First-principles data

compound	symmetry	method	remark	result
PbS3	P21/m	optB86b-vdW	-	total spin moment 0.00 μB/formula unit
Au3Na2KH9	I4/mmm	r²SCAN	-	total magnetic moment 0.00 μB/formula unit
Al2NiMn	P4/mmm	GGA-PBEsol	-	M_tot per f.u. 2.07 μ_B
Mo13TaAs	P4/nmm	r²SCAN	-	net moment 0.00 μB/formula unit
OsWZr	Imma	r²SCAN	-	total magnetic moment 0.00 μB per formula unit
GaHg2LiSe4	Pna21	r²SCAN	-	net magnetic moment 0.00 μB per formula unit
CrNaK2F6	Fm-3m	HSE	-	magnetic moment per formula unit 3.0 μB
MnVB	Fmmm	GGA-PBE	-	magnetic moment 0.46 μB per formula unit
Cr5MgS8	F-43m	DFT-LDA	another spin order may be lower	total magnetic moment 15.76 μB/formula unit
Re2U	Fd-3m	PBEsol+SOC	doubtful	magnetic moment per formula unit 0.09 μB
ZrCl3	C2/m	r2SCAN+rVV10	-	total spin moment per formula unit 0.00 μB
Pd3CuCo12	P-6m2	GGA-PBEsol	another spin order may be lower	magnetic moment 20.28 μB per formula unit
MoSbF6	R-3	r²SCAN	another spin order may be lower	net magnetic moment 3.00 μB per formula unit
VP2O6F2	P-3	r2SCAN+D3(BJ)	another spin order may be lower	net moment 1.00 μB/formula unit
DyNbO4	I41/a	r²SCAN	4f moments left out	net magnetic moment 0.00 μB per formula unit
AgCu2Ti3	P4/nmm	r²SCAN	the magnetic order is undecided	M_tot per f.u. 0.00 μ_B